Calculated properties

Task: estimate the r2SCAN+rVV10 result for a tetragonal TiAl(110)/cubic GaAs(100) junction.
Answer: shortest distance across the interface 2.53 Å and interface dipole barrier -1.60 eV

Q: What does r2SCAN+rVV10 give for P63/mmc AuSn(10-11) on F-43m YNiBi(110)?
A: The shortest distance across the interface is 2.53 Å and the interface dipole barrier is 0.92 eV.

Q: What does r2SCAN+rVV10 give for a cubic Pt(100)/cubic In2O3(100) junction?
A: The shortest distance across the interface is 1.97 Å.

Task: estimate the r2SCAN+rVV10 result for a cubic NiSi2(111)/rhombohedral RbTmS2(10-14) junction, fit 2.
Answer: shortest distance across the interface 2.29 Å and interface dipole barrier 1.52 eV